DFT results

* CsSbF<sub>6</sub> (No. 156): a learned potential, harmonic, at constant volume, on a structure that the potential relaxed and DFT didn't MLIP harmonic C<sub>V</sub>(298 K) 164.0 J/(mol K)
* K2Al2As2O7 (P-3m1): a learned potential, harmonic, at constant volume, on a structure that the potential relaxed and DFT didn't MLIP harmonic C<sub>V</sub>(298 K) 238 J/(mol K)
* CsTa(PO4)2 (P21/m): a learned potential, harmonic, at constant volume, on a structure that the potential relaxed and DFT didn't MLIP harmonic C<sub>V</sub>(298 K) 200 J/(mol K)
* hexagonal Pd<sub>2</sub>Si: a learned potential, harmonic, at constant volume, on a structure that the potential relaxed and DFT didn't MLIP harmonic C<sub>V</sub>(298 K) 68.7 J/(mol K)
* Rb<sub>2</sub>ZrAs<sub>2</sub> (No. 72): a learned potential, harmonic, at constant volume, on a structure that the potential relaxed and DFT didn't MLIP harmonic C<sub>V</sub>(298 K) 120.5 J/(mol K)
* Ag3BiS3 (P-1): PET-MAD, harmonic, at constant volume, on a structure that the potential relaxed and DFT didn't MLIP harmonic C<sub>V</sub>(298 K) 166.6 J/(mol K)
* TiRuSb2 (P-3m1), element: Sb: a learned potential, harmonic, at constant volume, on a structure that the potential relaxed and DFT didn't MLIP harmonic C<sub>V</sub>(298 K) 94.0 J/(mol K)
* CdCoTc<sub>2</sub>O<sub>6</sub> (No. 146): a learned potential, harmonic, at constant volume, on a structure that the potential relaxed and DFT didn't MLIP harmonic C<sub>V</sub>(298 K) 193 J/(mol K)
* Sr<sub>4</sub>Ni<sub>11</sub>O<sub>25</sub> (No. 2), element: Ni: a learned potential, harmonic, at constant volume, on a structure that the potential relaxed and DFT didn't MLIP harmonic C<sub>V</sub>(298 K) 708 J/(mol K)
* Ir<sub>2</sub>BeSi (No. 225): a learned potential, harmonic, at constant volume, on a structure that the potential relaxed and DFT didn't MLIP harmonic C<sub>V</sub>(298 K) 86.8 J/(mol K)
* LiBF<sub>4</sub> (No. 63): a learned potential, harmonic, at constant volume, on a structure that the potential relaxed and DFT didn't MLIP harmonic C<sub>V</sub>(298 K) 102.6 J/(mol K)
* K<sub>2</sub>NbO<sub>3</sub>(OH) (No. 8): a learned potential, harmonic, at constant volume, on a structure that the potential relaxed and DFT didn't MLIP harmonic C<sub>V</sub>(298 K) 152.0 J/(mol K)